| Crystal | Space group | Case | Functional | Remark | Result |
|---|---|---|---|---|---|
| UPSe | P4/nmm | - | r2SCAN | - | bulk modulus B 86 GPa |
| hexagonal La (0001) deposited on trigonal BaMg2Sb2 (0001) | - | - | r2SCAN+rVV10 | this method failed a lab check: work of separation | interfacial work of separation 1.46 J/m² |
| TiAu5Zn4 | P4/mmm | - | PBEsol | - | mean atomic volume 15.6 Å³ per atom |
| C7H5P | Pc, #7 | - | LDA | doubtful | directionally averaged hole effective mass (harmonic mean) 3.276 m0 |
| sulvanite-type copper tantalum selenide | - | carriers: holes | PBEsol, with the gap widened to HSE06's | - | high-frequency dielectric constant with the band gap corrected to the HSE06 value 5.9; static relative permittivity ε_r with the bandgap opened to match HSE06 6.2 |
| Y2Ir2Si2C | C2/m, #12 | - | r2SCAN | - | Drude plasma energy ħΩ_p 3.15 eV; Fermi-surface rms average of v_F 3.97 ×10⁵ m/s; resistivity–mean free path product (ρλ) 20.7 ×10⁻¹⁶ Ω m²; min. plasma freq. 2.37 eV; ħω_p (max) 3.54 eV; electrical resistivity times electron mean free path (ρ·λ) for transport along the best axis 15.9 ×10⁻¹⁶ Ω m² |
| V3Mo8 | C2/m, #12 | - | r2SCAN | - | first-neighbor distance r(V–Mo) 2.67 Å; Mo–Mo nearest-neighbor distance 2.69 Å |
| EuGe2-type barium disilicide | - | (0001) plane strained biaxially by +1.5%, remaining dimensions unchanged | PBEsol+D3 | - | density of electronic states g(E) within roughly 0.2 eV on either side of the Fermi level 0.392 states/eV per atom; ⟨v_F⟩ 5.887 10⁵ m/s; energy difference ΔE with respect to the unstrained lattice 5.399 meV atom⁻¹; mean in-plane normal stress in the tension-positive convention 2.215 GPa |